{"compound": "gold indium oxide AuIn3O6", "space_group": "#2", "method": "r2SCAN", "isochoric specific heat at 298 K [J/(g K)]": 0.309}
{"compound": "CsAl(NH2)4", "space_group": "P4/n", "method": "r2SCAN+rVV10", "gap slope with pressure [meV/GPa]": 244, "calculated gap slope with log volume [eV]": -4.75, "calculated least direct gap slope with log volume [eV]": -4.95, "hydrostatic bulk modulus [GPa]": 19.5}
{"compound": "Sn4P3", "space_group": "R-3m", "method": "r2SCAN", "rms displacement along one axis at 0 K (Sn) [Å]": 0.041, "rms displacement along one axis at 0 K (P) [Å]": 0.053}
{"compound": "cubic Ir (111)/C49 ZrSi2 (021) interface", "method": "r2SCAN+rVV10", "work of separation [J/m²]": 4.87, "shortest distance across [Å]": 2.23, "contact potential [eV]": 0.665}